Computed values

r2SCAN gives In2Pd3Ca [P63/mmc] (at 300 K) (remark: metallic, and in good metals electrons carry most of the heat; the lattice part leaves out scattering by electrons, so may be too high) a phonon thermal conductivity of 1.5 W/m-K, a lattice thermal conductivity κl in the absence of isotopic disorder of 1.5 W/m-K, a κph with boundary scattering for 100 nm grains of 1.2 W/m-K, a phononic thermal diffusivity of 0.72 mm²/s, a volumetric heat capacity at constant volume of 2.07 MJ/(m³ K) and a heat-capacity-weighted anharmonic linewidth-to-frequency ratio in percent of 2.6. SevenNet-0 (machine-learned potential) gives the (10-10) facet of Ni2CoFe [P-3m1] (8.5 Å film) a surface formation energy of 1.90 J/m^2. HSE06 gives a Li-for-Hg substitution (LiHg) in CdHg3S4 [I-42m] (site 4d at 0 0.5 0.25) an ε(+/-) − Ev of 0.33 eV and an Ec − ε(+/-) of 0.49 eV. r²SCAN+rVV10 predicts that PtCo2Te6 [P-31m] has a minimum cobalt–tellurium bond distance d_min of 2.55 angstrom and a minimum platinum–tellurium bond distance d_min of 2.68 angstrom. PBEsol, with the gap widened to HSE06's gives Al2MgTe4 [I-4] a high-frequency dielectric constant with the band gap corrected to the HSE06 value of 6.2 and a static dielectric constant ε0 with a scissor correction to the HSE06 gap of 8.7. r²SCAN shifted to the HSE06 gap gives ZrNpPbO6 [P-31c] a threshold energy for direct absorption of 1 per micrometer of 3.02 eV, a calculated energy difference ΔE (absorption onset minus band gap) of 0.06 eV, a threshold energy for direct absorption of 10 per micrometer of 3.65 eV, a 589 nm absorption coefficient due to k-conserving transitions of 0.00 per μm and a theoretical maximum power conversion efficiency of a 0.5 μm thick solar cell from direct absorption of 3.8 %. PBEsol gives Fe6Pd [C2/m] an avg. distance from Fe to its 12 NNs of 2.588 angstrom. r2SCAN gives CaY3Pt8 [P3m1] a density of states at the Fermi energy including spin-orbit interaction of 0.57 per eV per atom and a spin-orbit-corrected cohesive energy E_coh of 5.69 eV/atom.